Task: estimate the r2SCAN result for Sc₂PSe (No. 123).
Answer: volume of the unit cell 77.86 Å³, number of atoms in the cell 4 and volume per atom 19.46 Å³

Q: What does PBE give for Nd₆Ni₂In (No. 71)?
A: The volume of the unit cell (Z = 4) is 1013 Å³.

Task: estimate the PBEsol result for Sc2O3 (Pna21).
Answer: volume of the unit cell 486.0 Å³ and number of atoms in the cell 40

Q: What does MACE-MPA-0 (machine-learned potential) give for Ru₂Ir₉Co (No. 123)?
A: The volume of the unit cell is 169.3 Å³, the number of formula units Z is 1 and the volume per atom is 14.11 Å³.

Q: What does r2SCAN give for beta-MnSe?
A: The volume of the unit cell (8 atoms) is 199.3 Å³ and the volume per atom is 24.91 Å³.

Task: estimate the LDA result for rock-salt ZnO.
Answer: volume of the unit cell (8 atoms) 74.54 Å³ and volume per atom 9.317 Å³

Q: What does r2SCAN+rVV10 give for ordered Hg₀.₂₅Zn₀.₇₅Te (No. 215)?
A: The volume of the unit cell (8 atoms) is 237.4 Å³ and the volume per atom is 29.67 Å³.

Q: What does PET-OMAD-S (machine-learned potential) give for W₂Mo (No. 69)?
A: The volume of the unit cell (Z = 4) is 187.1 Å³.

Task: estimate the PET-OMat-S (machine-learned potential) result for BaMg2Sb2 (P-3m1).
Answer: volume of the unit cell (Z = 1) 165.7 Å³

Q: What does r2SCAN give for HfTiSb (No. 62)?
A: The volume of the unit cell is 242.2 Å³ and the number of formula units Z is 4.

Task: estimate the r2SCAN result for SrAg (No. 63).
Answer: volume of the unit cell 253.2 Å³ and number of formula units Z 4

Q: What does vdW-DF2 give for Pd (No. 225)?
A: The volume of the unit cell is 68.39 Å³ and the number of atoms in the cell is 4.

Task: estimate the SevenNet-0 (machine-learned potential) result for rhombohedral LaFeO3 (R-3c).
Answer: volume of the unit cell (hexagonal axes) 375.3 Å³, number of formula units Z 6 and volume per atom 12.51 Å³

Q: What does SevenNet-0 (machine-learned potential) give for Ba₂ZnSi (No. 38)?
A: The volume of the unit cell (8 atoms) is 276.3 Å³.

Task: estimate the CHGNet 0.3.0 (machine-learned potential) result for ordered Ga₀.₁₂₅Al₀.₈₇₅N (No. 8).
Answer: volume of the unit cell 343.9 Å³ and number of atoms in the cell 32

Task: estimate the revPBE result for InBi (No. 129).
Answer: volume of the unit cell 126.8 Å³ and number of atoms in the cell 4

Task: estimate the r2SCAN0 result for BaSr₄Ca₁₁O₁₆ (No. 139).
Answer: volume of the unit cell 960.6 Å³, number of formula units Z 2 and volume per atom 15.01 Å³

Q: What does r2SCAN give for Hf₂Mo₂C₃ (No. 166)?
A: The volume of the unit cell (hexagonal axes) is 260.8 Å³, the number of atoms in the cell is 21 and the volume per atom is 12.42 Å³.

Q: What does MACE-MPA-0 (machine-learned potential) give for LuZrNO₂ (No. 74)?
A: The volume of the unit cell is 264.2 Å³ and the number of atoms in the cell is 20.

Q: What does PBE give for W₂Ni (No. 225)?
A: The volume of the unit cell is 192.4 Å³ and the number of atoms in the cell is 12.

Q: What does r2SCAN give for cementite (Fe₃C)?
A: The volume of the unit cell is 148.3 Å³ and the number of formula units Z is 4.

Task: estimate the PBEsol result for Heusler Cu₂HfAl (No. 225).
Answer: volume of the unit cell (Z = 4) 231.2 Å³

Q: What does PBEsol give for AlZr₆Sn (No. 187)?
A: The volume of the unit cell is 167.9 Å³ and the number of formula units Z is 1.

Q: What does r2SCAN give for Co₄SiGe (No. 74)?
A: The volume of the unit cell is 280.7 Å³ and the number of formula units Z is 4.